Computed values

Crystal, Symmetry, Case, Functional, Calculated band gap [eV], expt.
trigonal NbSrSbO6, P-31c, -, r²SCAN, 3.35, -
ε-bismuth oxide, Pccn, uniaxial strain ε = +2% along [100], GW (G0W0@r2SCAN), 3.25, unstrained Bi2O3 (α): band gap 2.85 eV (indirect)
orthorhombic FeGaO3, Pna21, -, r2SCAN+U, 2.61, band gap 2.3 eV (approximate value)
tetragonal Ir2CaSrN2, P-4m2, -, r²SCAN, 0.00, -
CuRhSnS4, Imma, -, HSE06, 1.56, -
tetragonal PdBaF4, I4/mcm, -, GW (G0W0@r2SCAN), 5.36, -
trigonal Ga2Ti3HfN2, P3m1, -, optPBE-vdW, 0.00, -
MgAl1.25V0.75O4, I4_1/amd, disordered solid solution, HSE06, 2.88, -